* iron pyrite (ferrous disulfide): WC unit cell volume (12 atoms) 153.3 Å³, volume per atom 12.77 Å³